First-principles data

RuMgLa (P-62m); r2SCAN meta-GGA; lanthanum electric field gradient (Vzz): -4.99 ×10²¹ V/m²; η of the EFG at La: 0.83; La NQCC (absolute value): 24.8 MHz; highest La NQR frequency: 4.93 MHz; magnesium electric field gradient (Vzz): -0.81 ×10²¹ V/m²; η of the EFG at Mg: 0.08
Ga5ZnO8 (F-43m); r2SCAN meta-GGA; zinc electric field gradient (Vzz): 0.00 ×10²¹ V/m²
ZnRhNiBa (R3m); r2SCAN meta-GGA; barium electric field gradient (Vzz): -13.1 ×10²¹ V/m²; η of the EFG at Ba: 0.00; Ba NQCC (absolute value): 74.5 MHz; highest Ba NQR frequency: 37.3 MHz; nickel electric field gradient (Vzz): 0.04 ×10²¹ V/m²; rhodium electric field gradient (Vzz): 5.32 ×10²¹ V/m²
CdFr2Se2 (Ibam); r²SCAN+rVV10; francium electric field gradient (Vzz): -10.2 ×10²¹ V/m²; η of the EFG at Fr: 0.76; cadmium electric field gradient (Vzz): -3.04 ×10²¹ V/m²; η of the EFG at Cd: 0.35; selenium electric field gradient (Vzz): -14.2 ×10²¹ V/m²; η of the EFG at Se: 0.02
LaAgC2O6 (C2/c); r2SCAN meta-GGA; silver electric field gradient (Vzz): -16.2 ×10²¹ V/m²; η of the EFG at Ag: 0.28; lanthanum electric field gradient (Vzz): -7.77 ×10²¹ V/m²; η of the EFG at La: 0.89; La NQCC (absolute value): 38.7 MHz; highest La NQR frequency: 7.59 MHz
IrSrBa2 (Immm); r²SCAN+rVV10; barium electric field gradient (Vzz): -3.15 ×10²¹ V/m²; η of the EFG at Ba: 0.42; Ba NQCC (absolute value): 18.0 MHz; highest Ba NQR frequency: 9.26 MHz; strontium electric field gradient (Vzz): -9.26 ×10²¹ V/m²; η of the EFG at Sr: 0.01
Zn3Au2Mn (Cmmm); r2SCAN meta-GGA; manganese electric field gradient (Vzz): 1.58 ×10²¹ V/m²; η of the EFG at Mn: 0.63; Mn NQCC (absolute value): 12.6 MHz; highest Mn NQR frequency: 3.55 MHz
Ti5BBi3 (P63/mcm); r2SCAN meta-GGA; boron electric field gradient (Vzz): 0.46 ×10²¹ V/m²; η of the EFG at B: 0.00; B NQCC (absolute value): 0.454 MHz; highest B NQR frequency: 0.227 MHz; bismuth electric field gradient (Vzz): -36.8 ×10²¹ V/m²; η of the EFG at Bi: 0.51
RhCu2Br6 (C2/m); r²SCAN+U+rVV10; copper electric field gradient (Vzz): -5.95 ×10²¹ V/m²; η of the EFG at Cu: 0.01; Cu NQCC (absolute value): 31.7 MHz; highest Cu NQR frequency: 15.8 MHz; rhodium electric field gradient (Vzz): -2.83 ×10²¹ V/m²; η of the EFG at Rh: 0.54
MnVAs (P4/nmm); r2SCAN meta-GGA; vanadium electric field gradient (Vzz): 2.92 ×10²¹ V/m²; η of the EFG at V: 0.00; V NQCC (absolute value): 3.67 MHz; highest V NQR frequency: 0.787 MHz; manganese electric field gradient (Vzz): -3.82 ×10²¹ V/m²; η of the EFG at Mn: 0.00
serrabrancaite (MnPO4·H2O); r²SCAN+U; manganese electric field gradient (Vzz): -1.62 ×10²¹ V/m²; η of the EFG at Mn: 0.19; Mn NQCC (absolute value): 12.9 MHz; highest Mn NQR frequency: 3.84 MHz; hydrogen electric field gradient (Vzz): 3.16 ×10²¹ V/m²; η of the EFG at H: 0.07
C8H8N2Se (P2_1/c); r²SCAN+rVV10; selenium electric field gradient (Vzz): 54.9 ×10²¹ V/m²; η of the EFG at Se: 0.47
ScLiNa2F6 (P2_1/c); r2SCAN meta-GGA; sodium electric field gradient (Vzz): -0.64 ×10²¹ V/m²; η of the EFG at Na: 0.71; Na NQCC (absolute value): 1.62 MHz; highest Na NQR frequency: 0.873 MHz; lithium electric field gradient (Vzz): 0.024 ×10²¹ V/m²; η of the EFG at Li: 0.47
Co3FeHf4 (I4/mmm); r2SCAN meta-GGA; hafnium electric field gradient (Vzz): 0.93 ×10²¹ V/m²; η of the EFG at Hf: 0.84; Hf NQCC (absolute value): 75.9 MHz; highest Hf NQR frequency: 15.0 MHz; iron electric field gradient (Vzz): -0.04 ×10²¹ V/m²; η of the EFG at Fe: 0.00
lithium iron arsenide (P4/nmm); r2SCAN meta-GGA; lithium electric field gradient (Vzz): -0.04 ×10²¹ V/m²; η of the EFG at Li: 0.41; Li NQCC (absolute value): 0.041 MHz; highest Li NQR frequency: 0.021 MHz; iron electric field gradient (Vzz): -3.15 ×10²¹ V/m²; η of the EFG at Fe: 0.15
LiAuIn2Te4 (I-42m); r²SCAN+rVV10; lithium electric field gradient (Vzz): -0.026 ×10²¹ V/m²; η of the EFG at Li: 0.00; Li NQCC (absolute value): 0.025 MHz; highest Li NQR frequency: 0.013 MHz; indium electric field gradient (Vzz): 0.00 ×10²¹ V/m²; tellurium electric field gradient (Vzz): -33.1 ×10²¹ V/m²
Ni3Co2Fe (P2_1/m); r2SCAN meta-GGA; iron electric field gradient (Vzz): -1.44 ×10²¹ V/m²; η of the EFG at Fe: 0.96
AlYF6 (Fm-3m); r2SCAN meta-GGA; yttrium electric field gradient (Vzz): 0.00 ×10²¹ V/m²; aluminum electric field gradient (Vzz): 0.00 ×10²¹ V/m²; fluorine electric field gradient (Vzz): 8.18 ×10²¹ V/m²; η of the EFG at F: 0.00
ZrPbRb2Se4 (P2/m); r²SCAN+rVV10; lead electric field gradient (Vzz): 6.14 ×10²¹ V/m²; η of the EFG at Pb: 0.34; zirconium electric field gradient (Vzz): -7.16 ×10²¹ V/m²; η of the EFG at Zr: 0.29; Zr NQCC (absolute value): 30.5 MHz; highest Zr NQR frequency: 8.99 MHz
C13H17ClN2O (P-1); r²SCAN+rVV10; oxygen electric field gradient (Vzz): 17.0 ×10²¹ V/m²; η of the EFG at O: 0.87; O NQCC (absolute value): 10.5 MHz; highest O NQR frequency: 2.85 MHz; chlorine electric field gradient (Vzz): 3.61 ×10²¹ V/m²; η of the EFG at Cl: 0.36
Bi3NF6 (Pbcm); r2SCAN meta-GGA; nitrogen electric field gradient (Vzz): 0.50 ×10²¹ V/m²; η of the EFG at N: 0.71; N NQCC (absolute value): 0.245 MHz; highest N NQR frequency: 0.227 MHz
V2RuIr (Cmcm); r2SCAN meta-GGA; vanadium electric field gradient (Vzz): -0.79 ×10²¹ V/m²; η of the EFG at V: 0.32; V NQCC (absolute value): 0.993 MHz; highest V NQR frequency: 0.211 MHz; η of the EFG at Ru: 0.90
VTa3Sr4O12 (Im-3m); r²SCAN+U; strontium electric field gradient (Vzz): -1.95 ×10²¹ V/m²; η of the EFG at Sr: 0.00; Sr NQCC (absolute value): 14.3 MHz; highest Sr NQR frequency: 2.39 MHz; tantalum electric field gradient (Vzz): -23.7 ×10²¹ V/m²; η of the EFG at Ta: 0.00
Be13Tb (Fm-3c); r2SCAN meta-GGA; terbium electric field gradient (Vzz): 0.00 ×10²¹ V/m²